Q: What does HSE06 give for monoclinic ZnSeO3 (space group P2_1/c)?
A: The calculated E_gap is 5.3 eV.

Task: estimate the r2SCAN result for amorphous Si0.49Y0.43Mg0.08O1.71 (remark: a learned potential made the glass).
Answer: energy of formation -3.310 eV per atom